First-principles data

| Formula | Space group | Theory | Result |
|---|---|---|---|
| Ni₂Zn₉Zr₃ | Immm | r2SCAN | resistivity times mean free path along worst axis 34.1 ×10⁻¹⁶ Ω m² |
| Al₃In₂IrSc₃ | P6̄2m | r2SCAN | resistivity times mean free path along worst axis 25.6 ×10⁻¹⁶ Ω m² |
| Ba₂MgPt₄Zn₃ | P4̄m2 | r2SCAN | resistivity times mean free path along worst axis 32.7 ×10⁻¹⁶ Ω m² |
| Ru₂ScZr₂ | Cmcm | r2SCAN | resistivity times mean free path along worst axis 48.1 ×10⁻¹⁶ Ω m² |
| TeTi₂Zr | Cmcm | r2SCAN | resistivity times mean free path along worst axis 30.7 ×10⁻¹⁶ Ω m² |
| Ir₃PtSc₂Si₄ | P4̄m2 | r2SCAN | resistivity times mean free path along worst axis 49.5 ×10⁻¹⁶ Ω m² |
| BCuIr₂ | Cmcm | r2SCAN | resistivity times mean free path along worst axis 13.6 ×10⁻¹⁶ Ω m² |
| Y2Ti2Co15 | R-3m | r2SCAN | resistivity times mean free path along worst axis 21.0 ×10⁻¹⁶ Ω m²; spin polarisation of current 63 % |
| Ag₅Ge₂Sr | Immm | r2SCAN | resistivity times mean free path along worst axis 19.4 ×10⁻¹⁶ Ω m² |
| Fe₃Hf₂Zr | P4/mmm | r2SCAN | resistivity times mean free path along worst axis 33.8 ×10⁻¹⁶ Ω m² |
| CrNi2Rh | Pmm2 | r2SCAN | resistivity times mean free path along worst axis 15.8 ×10⁻¹⁶ Ω m² |
| GeRh₂SiZn₄ | P6̄m2 | r2SCAN | resistivity times mean free path along worst axis 85.4 ×10⁻¹⁶ Ω m² |